Computed values

O12P4Pu (C2/m, monoclinic) was studied in r2SCAN+U, where its unit cell volume (Z = 4) equals 894.9 Å³ and its volume per atom equals 13.16 Å³.